Calculated properties

## Mg6Rh5Au (Cmmm)
Eliashberg theory (on r2SCAN's linear response, with PBEsol's spin-orbit correction) results
γ (r2SCAN, with SOC correction if any): 13.69 mJ/(mol K²)
superconducting transition temperature from anisotropic Eliashberg theory in r2SCAN, including any correction for spin-orbit coupling: 0.0 K
r2SCAN electron-phonon coupling constant λ including any spin-orbit correction: 0.16
Tc (iso. Eliashberg, r2SCAN, incl. any SOC correction): 0.0 K
product λ⟨ω²⟩ of EPC constant and mean square phonon frequency: 59 meV²
logarithmic average phonon frequency ω_log in r2SCAN, including any spin-orbit correction: 14.9 meV